| Crystal | Space group | Case | Theory | Remark | Result | measured |
|---|---|---|---|---|---|---|
| SrAg₂BS₄ | I4̄2m, no. 121 | - | r2SCAN | - | average volume per atom 19.5 Å³ per atom | - |
| Li2SrPbI6 | R3 | - | r²SCAN+rVV10 | - | convex hull distance ΔE_hull 28 meV per atom; crystal binding energy relative to isolated atoms 3.02 eV atom⁻¹; crystal density 4.79 g/cm3; formation energy E_f calculated with spin–orbit coupling (SOC) -1.282 eV atom⁻¹ | - |
| lanthanum oxytelluride | I4/mmm, no. 139 | (La_Te + Te_La) defect complex, charge: 0 | r2SCAN | - | site-exchange energy for two neighboring atoms 12.94 eV | - |
| MgWRu₂ | Fm3̄m, no. 225 | - | r2SCAN | - | ΔH_f -0.18 eV atom⁻¹ | - |
| Mn₄Pd₁₅Bi | P4/mmm, no. 123 | - | r2SCAN | - | density of states at the Fermi level with spin-orbit coupling 0.63 per eV per atom | - |
| delafossite AgCoO2 | R-3m | - | r²SCAN+U shifted to the HSE06 gap | - | long-wavelength index of refraction 2.67; electronic contribution to the dielectric constant 7.13; real part of the complex refractive index at 589 nm 2.86; long-wavelength Δn 0.127; Δn(589 nm) 0.150; Abbe's number 11 | - |
| Ag₂AuSn₅P₆ | I4̄2m, no. 121 | - | r²SCANh | - | calculated bandgap 1.11 eV | - |
| Sr3Pd4P4 | Pmmm | - | r2SCAN | - | real part of the dielectric function at 633 nm 0.57; dielectric loss factor ε″ at 633 nm wavelength 9.8 | - |
| La₂LuS₃ | P3̄m1, no. 164 | - | r2SCAN | - | width of the photon-energy range with hyperbolic dispersion 0.00 eV; average interband ε₂ between 800 and 2500 nm 9.1 | - |
| rutile GeO2 | P42/mnm | interstitial Li | HSE06 | - | (+/0) donor level above the valence band 3.74 eV; donor ionization energy (+/0) 0.02 eV | - |
| ZrNBr | R-3m | - | r²SCAN+rVV10 | - | bulk modulus K 54 GPa | - |
| Ni₃RhCu | P2₁/m, no. 11 | - | r2SCAN | - | electric field gradient V_zz at Rh 2.10 ×10²¹ V/m²; Rh-site field-gradient asymmetry parameter 0.59; electric field gradient V_zz at Cu 0.39 ×10²¹ V/m²; Cu-site field-gradient asymmetry parameter 0.40; Cu quadrupolar coupling magnitude 2.10 MHz; highest zero-field quadrupole resonance frequency of the Cu nuclei 1.08 MHz | - |
| C₈H₄Cl₂CuN₂S₄ | C2/m, no. 12 | - | r²SCAN+rVV10 | - | copper 3d density of states at the Fermi energy per eV per copper atom 1.22; carbon 2p density of states at the Fermi energy per eV per carbon atom 0.12; nitrogen 2p density of states at the Fermi energy per eV per nitrogen atom 0.22; hydrogen 1s density of states at the Fermi energy per eV per hydrogen atom 0.004; sulfur 3p density of states at the Fermi energy per eV per sulfur atom 0.27; chlorine 3p density of states at the Fermi energy per eV per chlorine atom 0.25 | - |
| MoVSe4 | P-6m2 | on the lattice of MoVS4 | HSE06 | - | magnetization M 0.17 Bohr magnetons per atom | - |
| (010)-oriented Ga₂Ge₂O₇ surface | P2₁/c, no. 14 | 4.9 Å thick film | r2SCAN | - | surface energy γ 0.85 J m⁻² | - |
| Mg3IrZn8 | Cm | neutral Zn vacancy (site 2 of 4), 36-atom cell, from the pure elements | HSE06 | doubtful: it includes the strain energy of another functional's geometry | ΔE_f 0.63 eV | - |
| Yb2Co(SO4)2(TeO3)2 | P-1 | - | r²SCAN+U | - | mean Bader charge on ytterbium atoms 2.27 e; mean Bader charge on cobalt atoms 1.45 e; mean Bader charge on tellurium atoms 2.41 e; mean Bader charge on sulfur atoms 4.11 e; mean Bader charge on oxygen atoms -1.36 e | - |
| NaSr₂InI₄Br₂ | P1, no. 1 | - | PBEsol+D3 | doubtful: it includes the strain energy of another functional's geometry | mixing enthalpy with respect to R3 NaSr₂InBr₆ and R3 NaSr₂InI₆ 5.037 meV per atom | - |
| Mg₂CoPd₉ | P4/mmm, no. 123 | - | r2SCAN | - | average volume per atom 14.9 Å³ per atom | - |
| wurtzite AlN | P63mc | +3.38% shear strain between [0001] and [11-20] | LDA | - | mean clamped-ion dielectric constant 4.470; orientationally averaged refractive index in the long-wavelength limit 2.114 | unstrained AlN (P63mc): electronic permittivity 4.6; unstrained AlN (wurtzite, P63mc): refractive index 2.15 (300 K, infrared) |
| Ag3VO4 | C2/c | - | HSE06 | - | calculated smallest valence-to-conduction band separation at the same k-point 2.45 eV | - |
| (112̄0)-oriented BaAgP surface | P6₃/mmc, no. 194 | 11.1 Å thick film | SevenNet-l3i5 (machine-learned potential) | - | surface energy γ 0.60 J m⁻² | - |
| CuAu₁₂Al₆ | R3̄, no. 148 | - | r2SCAN | - | electric field gradient V_zz at Cu -0.87 ×10²¹ V/m²; Cu-site field-gradient asymmetry parameter 0.00; Cu quadrupolar coupling magnitude 4.64 MHz; highest zero-field quadrupole resonance frequency of the Cu nuclei 2.32 MHz; electric field gradient V_zz at Al 1.84 ×10²¹ V/m²; Al-site field-gradient asymmetry parameter 0.76 | - |
| La₃Ir₃Sb₄ | I4̄3d, no. 220 | - | r2SCAN | - | electric field gradient V_zz at La 8.99 ×10²¹ V/m²; La-site field-gradient asymmetry parameter 0.00; La quadrupolar coupling magnitude 44.8 MHz; highest zero-field quadrupole resonance frequency of the La nuclei 9.60 MHz; electric field gradient V_zz at Sb -8.16 ×10²¹ V/m²; Sb-site field-gradient asymmetry parameter 0.00 | - |
| CoBe₃ | I4/mmm, no. 139 | - | r2SCAN | - | ΔE for the lowest-energy site swap of two unlike atoms 1.84 eV | - |
| Ti₆Ga₂O | Fm3̄m, no. 225 | - | r2SCAN | - | convex hull distance ΔE_hull 27 meV per atom; crystal binding energy relative to isolated atoms 5.02 eV atom⁻¹; crystal density 5.55 g/cm3 | - |
| RbNaPa2S5 | I4/mcm | - | r²SCAN+rVV10 | - | density of states at the Fermi level 0.19 per eV per atom | - |
| zinc-blende gallium nitride | F4̄3m, no. 216 | n-type conduction | PBEsol on HSE06 bands | - | ħω_max 91 meV | - |
| Ba2LuO5 | P2 | - | r2SCAN | the magnetic order is undecided | magnetization M 0.06 Bohr magnetons per atom | - |
| Y₂Ni₃Ge | P6₃/mmc, no. 194 | - | r2SCAN | - | electric field gradient V_zz at Y 0.31 ×10²¹ V/m²; Y-site field-gradient asymmetry parameter 0.00; electric field gradient V_zz at Ni 1.78 ×10²¹ V/m²; Ni-site field-gradient asymmetry parameter 0.14; Ni quadrupolar coupling magnitude 6.98 MHz; highest zero-field quadrupole resonance frequency of the Ni nuclei 3.50 MHz | - |
| Si₂CGe | P6₃mc, no. 186 | under biaxial strain of -2.25% in the (0001) plane | LDA+SOC | - | DOS within ~0.2 eV of E_F 0.221 states/eV per atom | - |
| BaPd₂Si₂ | Cmcm, no. 63 | - | r2SCAN | - | energy below which phonons contribute half of the electrical resistivity at 77 K 11 meV | - |